Compound  Symmetry  Theory  Energy above hull [meV/atom]  Cohesive energy [eV/atom]  States at Fermi level [per eV per atom]  Unenhanced Sommerfeld coefficient [mJ/(mol K²)]  Density [g/cm³]
La3Pd4Al4  Immm  r2SCAN  0.0  4.74  0.44  11.3  6.94
CaNi₂SiP  P4/nmm  r2SCAN  13  4.71  0.53  6.20  5.01